Calculated properties

According to r2SCAN+rVV10, 1T-NbSe₂ has an elastic constant (C11) of 140 GPa, an elastic constant (C12) of 30.6 GPa, an elastic constant (C13) of 14.8 GPa, an elastic constant (C33) of 49.4 GPa, an elastic constant (C44) of 15.9 GPa and an elastic constant (C14) of -6.3 GPa.
At the r2SCAN+rVV10 level, NiIn2Se4 in P1 shows an elastic constant (C11) of 50.1 GPa, an elastic constant (C12) of 34.9 GPa, an elastic constant (C13) of 30.3 GPa, an elastic constant (C22) of 52.3 GPa, an elastic constant (C23) of 29.6 GPa and an elastic constant (C33) of 54.0 GPa.
At the r2SCAN+rVV10 and r2SCAN level, Ag₂CdGeSe₂Te₂ in C2, monoclinic shows an elastic constant (C11) of 51.9 GPa, an elastic constant (C12) of 35.0 GPa, an elastic constant (C13) of 32.1 GPa, an elastic constant (C22) of 54.7 GPa, an elastic constant (C23) of 41.6 GPa and an elastic constant (C33) of 67.0 GPa.
At the r2SCAN+rVV10 level, C₈H₈N₂O₂S₄Zn in P1̄, triclinic shows an elastic constant (C45) of 1.1 GPa, an elastic constant (C46) of 1.6 GPa and an elastic constant (C56) of 1.2 GPa.
At the DFT-r2SCAN level, NbNi₄P₄V₄ in I4/m, tetragonal shows an elastic constant (C11) of 360 GPa, an elastic constant (C12) of 128 GPa, an elastic constant (C13) of 145 GPa, an elastic constant (C33) of 339 GPa, an elastic constant (C44) of 119 GPa and an elastic constant (C66) of 107 GPa.
According to DFT-r2SCAN, CaGe₂MgPt₂ in P3̄m1, trigonal has an elastic constant (C11) of 203 GPa, an elastic constant (C12) of 104 GPa, an elastic constant (C13) of 52.7 GPa, an elastic constant (C33) of 100 GPa, an elastic constant (C44) of 28.9 GPa and an elastic constant (C14) of 8.9 GPa.
At the r2SCAN+rVV10 level, AsCuTe₂ in Pnma, orthorhombic shows an elastic constant (C11) of 79.1 GPa, an elastic constant (C12) of 17.7 GPa, an elastic constant (C13) of 18.1 GPa, an elastic constant (C22) of 86.8 GPa, an elastic constant (C23) of 31.6 GPa and an elastic constant (C33) of 57.0 GPa.
According to DFT-r2SCAN, AgS₈Ti₄ in C2/m, monoclinic has an elastic constant (C46) of -1.1 GPa.
At the r2SCAN+rVV10 level, IrSb₂Y₆ in P6̄2m, hexagonal shows an elastic constant (C11) of 110 GPa, an elastic constant (C12) of 60.9 GPa, an elastic constant (C13) of 48.9 GPa, an elastic constant (C33) of 110 GPa and an elastic constant (C44) of 49.8 GPa.
At the DFT-r2SCAN level, Fe₂Ni₇ in P3̄1m, trigonal shows an elastic constant (C11) of 347 GPa, an elastic constant (C12) of 141 GPa, an elastic constant (C13) of 122 GPa, an elastic constant (C33) of 400 GPa, an elastic constant (C44) of 82.4 GPa and an elastic constant (C15) of 42.1 GPa.
At the DFT-r2SCAN level, Fe₈Hf₃Mn in R3m, rhombohedral shows an elastic constant (C11) of 285 GPa, an elastic constant (C12) of 92.8 GPa, an elastic constant (C13) of 84.7 GPa, an elastic constant (C33) of 293 GPa, an elastic constant (C44) of 87.0 GPa and an elastic constant (C14) of -12.1 GPa.
At the DFT-r2SCAN level, HfNi₄Ti in F4̄3m, cubic shows an elastic constant (C11) of 311 GPa, an elastic constant (C12) of 140 GPa and an elastic constant (C44) of 80.2 GPa.
At the r2SCAN+rVV10 and r2SCAN level, Sr2BiAlTe5 in Cmc21 shows an elastic constant (C11) of 74.2 GPa, an elastic constant (C12) of 19.8 GPa, an elastic constant (C13) of 28.3 GPa, an elastic constant (C22) of 50.2 GPa, an elastic constant (C23) of 27.5 GPa and an elastic constant (C33) of 50.6 GPa.
At the DFT-r2SCAN level, Nb3Cr8Al in R3m shows an elastic constant (C11) of 354 GPa, an elastic constant (C12) of 178 GPa, an elastic constant (C13) of 165 GPa, an elastic constant (C33) of 364 GPa, an elastic constant (C44) of 87.6 GPa and an elastic constant (C14) of -12.2 GPa.
According to DFT-r2SCAN, La₂O₉Ti₃ in P6₃/m, hexagonal (remark: elastically unstable) has an elastic constant (C11) of 74.1 GPa, an elastic constant (C12) of 56.8 GPa, an elastic constant (C13) of 19.8 GPa, an elastic constant (C33) of 86.0 GPa and an elastic constant (C44) of -14.0 GPa.
At the DFT-r2SCAN level, GaNbO4 in P2/c shows an elastic constant (C46) of 0.4 GPa.
At the DFT-r2SCAN level, Ba₂Cu₂F₁₂Ga in P1̄, triclinic shows an elastic constant (C11) of 98.4 GPa, an elastic constant (C12) of 53.4 GPa, an elastic constant (C13) of 47.8 GPa, an elastic constant (C22) of 116 GPa, an elastic constant (C23) of 49.7 GPa and an elastic constant (C33) of 85.7 GPa.
At the DFT-r2SCAN level, Ga₂InSn₃ in Pn3̄m, cubic (remark: elastically unstable) shows an elastic constant (C11) of 58.6 GPa, an elastic constant (C12) of 42.0 GPa and an elastic constant (C44) of -10.0 GPa.
According to DFT-r2SCAN, LaMgZn₁₀ in Pmmm, orthorhombic has an elastic constant (C11) of 170 GPa, an elastic constant (C12) of 56.9 GPa, an elastic constant (C13) of 25.8 GPa, an elastic constant (C22) of 132 GPa, an elastic constant (C23) of 47.3 GPa and an elastic constant (C33) of 148 GPa.
According to DFT-r2SCAN, C15 HfW₂ has an elastic constant (C11) of 349 GPa, an elastic constant (C12) of 173 GPa and an elastic constant (C44) of 114 GPa.
At the DFT-r2SCAN level, Cr₂Ni₃Rh₄ in C2/m, monoclinic shows an elastic constant (C46) of 0.3 GPa.
At the r2SCAN+U level, Y2TiVO6 in P21/c shows an elastic constant (C11) of 295 GPa, an elastic constant (C12) of 151 GPa, an elastic constant (C13) of 109 GPa, an elastic constant (C22) of 331 GPa, an elastic constant (C23) of 124 GPa and an elastic constant (C33) of 292 GPa.
According to DFT-r2SCAN, Ga₃Rh₄Ti in P4/mmm, tetragonal has an elastic constant (C11) of 309 GPa, an elastic constant (C12) of 141 GPa, an elastic constant (C13) of 198 GPa, an elastic constant (C33) of 234 GPa, an elastic constant (C44) of 92.1 GPa and an elastic constant (C66) of 96.9 GPa.
At the DFT-r2SCAN level, ScZrMo2C3 in Cm shows an elastic constant (C11) of 387 GPa, an elastic constant (C12) of 119 GPa, an elastic constant (C13) of 131 GPa, an elastic constant (C22) of 383 GPa, an elastic constant (C23) of 107 GPa and an elastic constant (C33) of 305 GPa.